Calculated properties

Within r2SCAN+rVV10, CaCuBi₂ [P4/nmm] is found to have an energy of formation of -0.4 eV per atom. Within DFT-r2SCAN, ilmenite-type TiSnO3 [R-3] is found to have a density of 4.43 g/cm³, an energy above competing phases of 11 meV/atom and a cohesive energy of 5.84 eV/atom. ordered CaMg₀.₅Zn₁.₅Ga₂ [P4̄m2] was studied in DFT-r2SCAN, where its width of hyperbolic range equals 0.00 eV and its mean interband ε2 from 800 to 2500 nm equals 19. An oxygen interstitial in δ-strontium metasilicate was studied in r2SCAN with HSE06 band edges, where its transition level above valence band (+1/0) equals 0.80 eV, its transition level below conduction band (+1/0) equals 5.39 eV, its transition level above valence band (0/-1) equals 2.71 eV, its transition level below conduction band (0/-1) equals 3.49 eV, its transition level above valence band (-1/-2) equals 3.16 eV and its transition level below conduction band (-1/-2) equals 3.03 eV. The (010) facet of Tl₂AlF₅ [Cmcm] (terminated by a half layer of Tl, with F beneath, from the bulk band edges) was studied in DFT-r2SCAN, where its surface electron affinity equals 2.2 eV. Ba4SnTe5 [I4] was studied in r2SCAN+rVV10, where its hole mass (in the ab plane) equals 2.9 m_e and its hole mass (along c) equals 0.98 m_e. Within DFT-HSE06, a rhenium-on-titanium substitution in a-TiO₂ (mean over sites) (remark: this method missed its lab check; a learned potential made the glass; only 2 of 6 sites gave a value) is found to have a vertical level above valence band (charge +1 to 0) of 3.87 eV, a vertical level below conduction band (charge +1 to 0) of 0.36 eV, a vertical level above valence band (charge -1 to 0) of 2.95 eV and a vertical level below conduction band (charge -1 to 0) of 1.26 eV. Within rVV10, a 2D form of Ta₂CrS₅Se [Cm] (2 layers) is found to have a cleavage energy of 0.5 J/m². ordered Cs₃AuBr₁.₅Cl₀.₅ [C2/m] was studied in r2SCAN+rVV10, where its energy above hull equals 67 meV/atom, its cohesive energy equals 2.96 eV/atom, its density equals 4.45 g/cm³ and its formation energy with spin-orbit coupling equals -1.438 eV/atom. Within DFT-r2SCAN, ZrNbP [Pnma] (remark: without LO-TO splitting) is found to have a top optical phonon of 386 cm⁻¹. YPdPt₂ [P4/mmm] was studied in DFT-r2SCAN, where its mean interband ε2 from 800 to 2500 nm equals 12. BaSrAg2P2 [P-3m1] (-3.6% biaxial strain in the (0001) plane) was studied in TPSS, where its computed band gap equals 0.0 eV. 2H-MoS2 [P63/mmc] was studied in DFT-r2SCAN, where its band gap's slope at 300 K (by vibrations at a fixed lattice) equals -0.17 meV/K, its band gap's zero point shift (by vibrations at a fixed lattice) equals -40 meV and its band gap's shift at 300 K (by vibrations at a fixed lattice) equals -70 meV. Mn₅Sb(PO₄)₆ [P1] was studied in r2SCAN+U, where its mean Bader charge (Mn) equals 1.85 e, its mean Bader charge (Sb) equals 3.25 e, its mean Bader charge (P) equals 3.90 e and its mean Bader charge (O) equals -1.49 e. Na₃CeY₂O₆ [C2/m] was studied in r2SCAN+U, where its computed band gap equals 1.7 eV. Within r2SCANh, In3Ga2AlP6 [C222] is found to have a computed band gap of 2.1 eV.